Computed values

According to r²SCAN, La2MoO6 (space group P2_1/c, no. 14) has a lattice vibrational entropy at 50 K of 22.5 J/(mol K), a lattice vibrational entropy at 100 K of 63.9 J/(mol K), a lattice vibrational entropy at 200 K of 143.1 J/(mol K), a lattice vibrational entropy at 298 K of 208.8 J/(mol K), a lattice vibrational entropy at 600 K of 346.5 J/(mol K) and a lattice vibrational entropy at 1000 K of 456.3 J/(mol K). At the r²SCAN level, Rh2Ga (space group Pnma, no. 62) shows a ΔE_hull of 0.0 meV atom⁻¹, a cohesive energy Ec of 5.06 eV per atom, a D(EF) of 0.59 per eV per atom, a band-structure Sommerfeld coefficient γ_band of 4.20 mJ/(mol K²) and a volumetric mass density of 11.1 g/cm3. At the r²SCAN level, Zn-substituted Ni3Ga4 (16 of 32 Ga sites) shows a (V_compound − V_elements)/V_elements of -8.84 %, a formation energy relative to the pure elements of -0.345 eV/atom and an E_hull (compound itself excluded from the hull) of -0.015 eV/atom. According to PBEsol+DMFT, MoCo3Ni4 (space group I4/mmm, no. 139) has an electronic specific-heat coefficient γ of 87.60 mJ/(mol K²). At the r²SCAN level, ThCr2Si2-type LaPd2As2 shows an isochoric molar heat capacity at 50 K of 59.5 J/(mol K), an isochoric molar heat capacity at 100 K of 97.0 J/(mol K), an isochoric molar heat capacity at 200 K of 116.5 J/(mol K), an isochoric molar heat capacity at 298 K of 121.0 J/(mol K), an isochoric molar heat capacity at 600 K of 123.5 J/(mol K) and an isochoric molar heat capacity at 1000 K of 124.5 J/(mol K). At the r²SCAN level, Nb2Pt9Al (space group P4/mmm, no. 123) shows a ΔE_hull of 56 meV atom⁻¹, a cohesive energy Ec of 6.31 eV per atom, a D(EF) of 0.63 per eV per atom, a band-structure Sommerfeld coefficient γ_band of 17.8 mJ/(mol K²), a volumetric mass density of 17.69 g/cm3 and a formation energy with SOC of -0.654 eV per atom. At the r2SCAN, quasi-harmonic to first order, at constant pressure, with the electrons' part, if any level, Nb5Ge3 (space group I4/mcm, no. 140) shows a Cp(300 K) from r2SCAN of 191.2 J/(mol K). At the r²SCAN level, HfNiRhSn (space group F-43m) shows a ΔE_hull of 90 meV atom⁻¹, a cohesive energy Ec of 5.54 eV per atom, a D(EF) of 0.61 per eV per atom, a band-structure Sommerfeld coefficient γ_band of 5.72 mJ/(mol K²), a volumetric mass density of 11.85 g/cm3 and a formation energy with SOC of -0.614 eV per atom. According to r2SCAN, harmonic, at constant volume, ilmenite-type LN (LiNbO3) has a molar heat capacity at constant volume at 298 K (harmonic, r²SCAN) of 94.5 J/(mol K). Experiment gives LiNbO3 (hexagonal, R3c) a heat capacity of 93 J/(mol K) (single crystal). According to r2SCAN, harmonic, at constant volume, MgZr8Al2Pb3SnN4 (space group Pm, no. 6) has a molar heat capacity at constant volume at 298 K (harmonic, r²SCAN) of 420 J/(mol K). According to r²SCAN, Zn-substituted Cu9In4 (7 of 36 Cu sites) (remark: it fails the test of stability) has a (V_compound − V_elements)/V_elements of -9.06 %, a formation energy relative to the pure elements of -0.0122 eV/atom and an E_hull (compound itself excluded from the hull) of 0.040 eV/atom. According to r²SCAN, Pd6As2Se (space group C2/m, no. 12) has a ΔE_hull of 90 meV atom⁻¹, a cohesive energy Ec of 3.94 eV per atom, a D(EF) of 0.44 per eV per atom, a band-structure Sommerfeld coefficient γ_band of 9.36 mJ/(mol K²) and a volumetric mass density of 9.83 g/cm3. At the PBEsol+DMFT level, Hf3Zr3PdSb2 (space group P-62m, no. 189) shows an electronic specific-heat coefficient γ of 13.671 mJ/(mol K²). At the r2SCAN+U level, Al4VO7 (space group Cmcm, no. 63) shows a lattice vibrational entropy at 50 K of 6 J/(mol K), a lattice vibrational entropy at 100 K of 32 J/(mol K), a lattice vibrational entropy at 200 K of 102 J/(mol K), a lattice vibrational entropy at 298 K of 169 J/(mol K), a lattice vibrational entropy at 600 K of 334 J/(mol K) and a lattice vibrational entropy at 1000 K of 474 J/(mol K). According to r²SCAN, Mg3GaN (space group Pm-3m, no. 221) has a ΔE_hull of 91 meV atom⁻¹, a cohesive energy Ec of 3.00 eV per atom, a D(EF) of 0.27 per eV per atom, a band-structure Sommerfeld coefficient γ_band of 3.20 mJ/(mol K²) and a volumetric mass density of 3.37 g/cm3. According to r²SCAN, SrIr2In5 (space group Immm) has a ΔE_hull of 23 meV atom⁻¹, a cohesive energy Ec of 3.90 eV per atom, a D(EF) of 0.46 per eV per atom, a band-structure Sommerfeld coefficient γ_band of 8.72 mJ/(mol K²), a volumetric mass density of 9.27 g/cm3 and a formation energy with SOC of -0.385 eV per atom. At the r²SCAN level, Y15Si9C (space group P6_3mc, no. 186) shows a ΔE_hull of 0.0 meV atom⁻¹, a cohesive energy Ec of 5.25 eV per atom, a D(EF) of 0.56 per eV per atom, a band-structure Sommerfeld coefficient γ_band of 33.2 mJ/(mol K²) and a volumetric mass density of 4.43 g/cm3. At the r2SCAN+rVV10 level, CsBeP (space group P4/nmm, no. 129) shows a ΔE_hull of 157 meV atom⁻¹, a cohesive energy Ec of 3.20 eV per atom, a D(EF) of 0.33 per eV per atom, a band-structure Sommerfeld coefficient γ_band of 2.34 mJ/(mol K²) and a volumetric mass density of 3.16 g/cm3. According to PBEsol+DMFT, Mg2NiAg (space group P4/mmm, no. 123) has an electronic specific-heat coefficient γ of 4.888 mJ/(mol K²). According to r²SCAN, IrPdCuSn (space group F-43m, no. 216) has a ΔE_hull of 64 meV atom⁻¹, a cohesive energy Ec of 4.79 eV per atom, a D(EF) of 0.46 per eV per atom, a band-structure Sommerfeld coefficient γ_band of 4.28 mJ/(mol K²), a volumetric mass density of 13.21 g/cm3 and a formation energy with SOC of -0.184 eV per atom. According to GGA-PBEsol, rhombohedral barium titanium oxide (BaTiO3) (space group R3m, no. 160) (at 10 GPa) has a direction-averaged CLTE at room temperature of 11.12 ×10⁻⁶ K⁻¹, a macroscopic Grüneisen parameter at room temperature of 2.689, a Cp (300 K) of 102.30 J/(mol K) and an entropy S at T = 298.15 K of 102.65 J/(mol K). Experiment gives BaTiO3 (P4mm) at ambient pressure a heat capacity of 97.69 J/(mol K) (298 K) and a standard entropy of 107.9 J/(mol K) (298 K). Experiment gives BaTiO3 (phase not stated) at ambient pressure a linear thermal expansion coefficient of 10 10⁻⁶/K (273 to 1273 K, mean linear). Experiment gives BaTiO3 (tetragonal perovskite, P4mm) at ambient pressure a Grüneisen parameter of 1 (293 K). At the r2SCAN+U+rVV10 level, AgV2Br6 (space group P-31m, no. 162) shows a ΔE_hull of 27 meV atom⁻¹, a D(EF) of 0.42 per eV per atom, a band-structure Sommerfeld coefficient γ_band of 8.91 mJ/(mol K²) and a volumetric mass density of 4.94 g/cm3. According to r²SCAN, ZrAgAuZn (space group F-43m, no. 216) has a ΔE_hull of 83 meV atom⁻¹, a cohesive energy Ec of 3.68 eV per atom, a D(EF) of 0.39 per eV per atom, a band-structure Sommerfeld coefficient γ_band of 3.64 mJ/(mol K²), a volumetric mass density of 10.93 g/cm3 and a formation energy with SOC of -0.336 eV per atom. According to PBEsol+DMFT, CoBiS (space group Pmn2_1, no. 31) has an electronic specific-heat coefficient γ of 3.177 mJ/(mol K²). At the r2SCAN, harmonic, at constant volume level, Ca7PbPd8Te8O48 (space group P-3) (element: Pb) shows a molar heat capacity at constant volume at 298 K (harmonic, r²SCAN) of 1310 J/(mol K). According to r²SCAN, YMgPd (space group P-62m, no. 189) has a ΔE_hull of 0.0 meV atom⁻¹, a cohesive energy Ec of 4.00 eV per atom, a D(EF) of 0.83 per eV per atom, a band-structure Sommerfeld coefficient γ_band of 5.85 mJ/(mol K²) and a volumetric mass density of 5.61 g/cm3. According to r²SCAN, HfFeGe (space group Pnma, no. 62) has a ΔE_hull of 0.0 meV atom⁻¹, a cohesive energy Ec of 5.53 eV per atom, a D(EF) of 0.27 per eV per atom, a band-structure Sommerfeld coefficient γ_band of 1.92 mJ/(mol K²), a volumetric mass density of 10.82 g/cm3 and a formation energy with SOC of -0.558 eV per atom. According to PBEsol+DMFT, orthorhombic MnAl6 has an electronic specific-heat coefficient γ of 5.460 mJ/(mol K²). According to r²SCAN, Rh2AuSi4 (space group R-3m, no. 166) has a ΔE_hull of 112 meV atom⁻¹, a cohesive energy Ec of 5.10 eV per atom, a D(EF) of 0.32 per eV per atom, a band-structure Sommerfeld coefficient γ_band of 5.25 mJ/(mol K²), a volumetric mass density of 7.80 g/cm3 and a formation energy with SOC of -0.390 eV per atom. At the r²SCAN level, Rh10BP4 (space group R-3m, no. 166) shows a ΔE_hull of 38 meV atom⁻¹, a cohesive energy Ec of 5.64 eV per atom, a D(EF) of 0.40 per eV per atom, a band-structure Sommerfeld coefficient γ_band of 14.2 mJ/(mol K²) and a volumetric mass density of 9.52 g/cm3. According to r²SCAN, Y3Co6Al2 (space group Im-3m, no. 229) has a ΔE_hull of 26 meV atom⁻¹, a cohesive energy Ec of 4.61 eV per atom, a D(EF) of 0.82 per eV per atom, a band-structure Sommerfeld coefficient γ_band of 21.2 mJ/(mol K²) and a volumetric mass density of 6.33 g/cm3. According to r²SCAN, Cu13Ge3MoS16 (space group P-43n) has a ΔE_hull of 0.0 meV atom⁻¹, a cohesive energy Ec of 3.94 eV per atom, a D(EF) of 0.30 per eV per atom, a band-structure Sommerfeld coefficient γ_band of 23.1 mJ/(mol K²) and a volumetric mass density of 4.68 g/cm3.